First-principles data

Crystal	Space group	Theory	Lattice thermal conductivity along the a axis at 300 K from the Boltzmann transport equation with r2SCAN+U [W/m-K]	Lattice contribution to the thermal conductivity along b at 300 K (Peierls–Boltzmann equation, r2SCAN with a Hubbard U correction) [W/m-K]	c-axis lattice thermal conductivity at 300 K from the Boltzmann transport equation with r2SCAN+U [W/m-K]	Four-phonon scattering fraction for heat-carrying modes at 300 K from the Boltzmann transport equation with r2SCAN+U [%]	Phonon mean free path at 50% cumulative lattice thermal conductivity at 300 K (BTE, r2SCAN+U) [nm]	Average lattice thermal conductivity of the isotopically pure crystal at 300 K (BTE, r2SCAN+U) [W/m-K]
monoclinic Cl4CuLi	#14	r2SCAN+U+rVV10	1.75	1.93	0.83	13.8	7.5	1.44